Calculations on the In3Al/a-SiO2 interface with r2SCAN with HSE06 band edges (remark: a learned potential made the glass; doubtful) yield a hole injection barrier of 5.29 eV.
Calculations on Mg on Cu's site in AgCuGa2O4 [P-6m2] (in the growth that favours it most) with r2SCAN with HSE06 band edges yield an E_form (EF at midgap) of 2.34 eV.
With G0W0+BSE, we obtain for Cl6 Ge1 Rb1 Sc1 [#149] ((10-10) in-plane biaxial strain of -2.25%) a lowest direct exciton binding energy of 1.273 eV, a lowest bright exciton energy of 4.501 eV and a refractive index at 589 nm including excitonic effects of 1.859.
Calculations on Br2 Cu1 Fe1 I2 [#1] with HSE06 yield a maximum atom-resolved spin moment of 3.930 μ_B.
Calculations on MgFeB4 [Cmmm] with r²SCAN yield a computed bandgap of 0.00 eV.
Calculations on Ba4 In1 O8 Sb1 [#65] with HSE06 yield a high-frequency dielectric constant ε∞ of 3.79, a n of 1.95, a birefringence of 0.033, a normal-incidence reflectivity from ε∞ of 0.103 and an αel of 26.7 Å³ per formula unit.
With r²SCAN, we obtain for Ir1 O7 Sr3 Ti1 [#107] a magnetic polarization J of 0.073 T and a degree of spin polarisation at the Fermi energy of -76 %.
Calculations on Au1 Ba2 Ir1 [#11] with r²SCAN yield a 450 nm reflectance of 42 %, a 550 nm reflectance of 40 %, a 633 nm reflectance of 40 % and a 650 nm reflectance of 40 %.
Calculations on Zr3Au on c-BN(001) with r²SCAN yield a specific interface energy γi of 2.58 J/m2.
With r2SCAN+U, we obtain for C1 Co1 Na3 O7 P1 [#4] a maximum phonon wavenumber of 1593 cm-1, a highest LO phonon frequency at Γ of 1590 cm-1, a mean phonon frequency of 452 cm-1, a Debye characteristic temperature from the first moment of the phonon spectrum of 866 K, a width of the widest forbidden frequency range between phonon bands of 263 cm-1 and a vibrational zero-point energy of 84.0 meV/atom.
Calculations on C7H10N6O8S [P-1] with r2SCAN+rVV10 yield an atomic volume of 9.5 Å^3/atom.
With r2SCAN+rVV10 with HSE06 band edges, we obtain for ZrO2(101) (P4_2/nmc) on top of NbBO4(100) (I4_1/amd) a band offset VBM(film) − VBM(substrate) of -0.429 eV and a band offset CBM(film) − CBM(substrate) of 0.960 eV.